[r2SCAN meta-GGA] ZrRh4Sn6 (space group #121): absorptive part of the interband relative permittivity at 0.5 eV = 48, absorptive part of the interband relative permittivity at 0.75 eV = 29, absorptive part of the interband relative permittivity at 1 eV = 19, absorptive part of the interband relative permittivity at 1.25 eV = 16, absorptive part of the interband relative permittivity at 1.5 eV = 15, absorptive part of the interband relative permittivity at 2 eV = 18
[r2SCAN meta-GGA] SrYRh4 (space group #216): phonon energy at 50% accumulation of the 77 K electrical resistivity = 14 meV
[r2SCAN meta-GGA] magnesium fluorotitanate (space group #225): lowest ω_opt(Γ) (< 0 if imaginary) = -33.26 1/cm, orientationally averaged electronic relative permittivity εr,∞ = 2.138, static refractive index n(0) averaged over directions = 1.462, ne − no = 0.000
[r2SCAN+rVV10] a-ITZO (Sn:In:Zn = 62:26:12) (remark: a learned potential made the glass): electronic dielectric constant = 4.32, static permittivity εs = 14.4